At the r2SCAN meta-GGA level, PbNiO3 [R3c] shows a magnetic moment per formula unit of 0.00 μB.
At the HSE06 hybrid DFT level, BaCoO2 [P3121] (remark: other calculations of this phase find no net moment) shows a magnetic moment per formula unit of 3.0 μB.
At the DFT (PBE) level, Mn3Pt8Ni12Si6 [Fm-3m] (remark: another spin order may be lower) shows a magnetic moment per formula unit of 13.69 μB.
At the revPBE level, filled skutterudite PrFe4P12 (remark: 4f moments left out) shows a magnetic moment per formula unit of 0.00 μB.
According to r2SCAN meta-GGA, Nb6Ni16Ge7 [Fm-3m] has a magnetic moment per formula unit of 0.00 μB.
According to r2SCAN meta-GGA, Mn2PdAl [I4/mmm] (remark: the magnetic order is undecided) has a magnetic moment per formula unit of 0.00 μB.
At the r2SCAN meta-GGA level, C15 LuFe2 shows a magnetic moment per formula unit of 3.7 μB.
According to DFT-LDA, CoNiAg2 [P-6m2] (remark: another spin order may be lower) has a magnetic moment per formula unit of 1.91 μB.
According to r2SCAN meta-GGA, Zr2Nb2Zn [R-3m] has a magnetic moment per formula unit of 0.00 μB.
At the r²SCAN+rVV10 level, Ca2SiB2O7 [P-421m] shows a magnetic moment per formula unit of 0.00 μB.
According to r²SCAN+U, VSbO5 [Cc] has a magnetic moment per formula unit of 0.00 μB.
At the DFT (PBE) level, KY2CuS4 [Cmcm] shows a magnetic moment per formula unit of 0.00 μB.
At the r2SCAN meta-GGA level, La3MoO6 [R-3] shows a magnetic moment per formula unit of 0.00 μB.
At the DFT-LDA level, VWSe4 [P-6m2] shows a magnetic moment per formula unit of 0.17 μB.
At the r²SCAN+U+rVV10 level, CuAl2Br8 [C2/m] shows a magnetic moment per formula unit of 0.00 μB.
At the r2SCAN meta-GGA level, PaPt5Si [P4/mmm] shows a magnetic moment per formula unit of 0.00 μB.